First-principles data

- NaAgZn2F6 [P4/mmm]: r2SCAN V/N 12.7 Å³/atom
- Fe2Pt [I4_1/amd]: PBEsol V/N 12.8 Å³/atom
- CaHf(AsO4)2 [I-4m2]: r2SCAN V/N 12.2 Å³/atom
- WTaC2 [Pmm2]: LDA V/N 10.7 Å³/atom